Computed values

Formula, Symmetry, Method, Result
K3LiTe, "P-6m2, no. 187", DFT (r2SCAN), unit-cell volume 251.9 Å³; number of formula units Z 1; volume per atom 50.38 Å³
LiZr2Sb3, "P-4m2, no. 115", SCAN, unit-cell volume (6 atoms) 135.5 Å³
BiInSe2, "P2_1/m, no. 11", r2SCAN+rVV10, unit-cell volume (8 atoms) 219.6 Å³
K4Ac3PuO8, "R-3m, no. 166", r2SCAN+U, unit-cell volume (hexagonal axes) 935.0 Å³; number of formula units Z 3
La3Pt2, R-3, DFT (PBEsol), "unit-cell volume (hexagonal axes, 45 atoms) 1202 Å³"
Ba4YCu3O9, "Pm-3n, no. 223", DFT (r2SCAN), unit-cell volume (Z = 2) 525.0 Å³; volume per atom 15.44 Å³
Mg5S3TeSe, "Imm2, no. 44", DFT (r2SCAN), unit-cell volume 398.6 Å³; number of formula units Z 2
In2BSb3, "I-4m2, no. 119", PET-OMAD-S (machine-learned potential), unit-cell volume 338.5 Å³; number of atoms in the cell 12